Task: estimate the DFT (r2SCAN) result for CrMn$_2$Ir (P4/mmm, #123).
Answer: electronic DOS at the Fermi energy 0.31 per eV per atom

Task: estimate the DFT (r2SCAN) result for Nb$_6$Mo$_5$Mn (Immm, #71).
Answer: electronic DOS at the Fermi energy 0.63 per eV per atom

Task: estimate the DFT (r2SCAN) result for Th$_4$P$_3$S (R$\bar{3}$m, #166).
Answer: electronic DOS at the Fermi energy 0.61 per eV per atom

Task: estimate the DFT (r2SCAN) result for ZrCu$_3$Zn$_9$ (C2/m, #12).
Answer: electronic DOS at the Fermi energy 0.29 per eV per atom

Task: estimate the DFT (r2SCAN) result for Ca$_3$Pd$_8$Sb (R3m, #160).
Answer: electronic DOS at the Fermi energy 0.60 per eV per atom

Q: What does DFT (r2SCAN) give for Sr2Zn3In4Sn (P-4m2)?
A: The electronic DOS at the Fermi energy is 0.25 per eV per atom.

Q: What does DFT (r2SCAN) give for Co$_{25}$Ni$_4$ (I$\bar{4}$3m, #217)?
A: The electronic DOS at the Fermi energy is 0.96 per eV per atom.

Task: estimate the DFT (r2SCAN) result for ZrBeHg (Cmcm, #63).
Answer: electronic DOS at the Fermi energy 0.37 per eV per atom

Q: What does DFT (r2SCAN) give for ZrPt$_6$Ga (P4/mmm, #123)?
A: The electronic DOS at the Fermi energy is 0.50 per eV per atom.

Q: What does r²SCAN+U give for Sr$_2$FeRhO$_6$ (Fm$\bar{3}$m, #225)?
A: The electronic DOS at the Fermi energy is 0.26 per eV per atom.

Task: estimate the DFT (r2SCAN) result for BaAg4F12 (Im-3m).
Answer: electronic DOS at the Fermi energy 0.33 per eV per atom

Task: estimate the DFT (r2SCAN) result for Sc$_5$HfAl$_6$ (Immm, #71).
Answer: electronic DOS at the Fermi energy 0.45 per eV per atom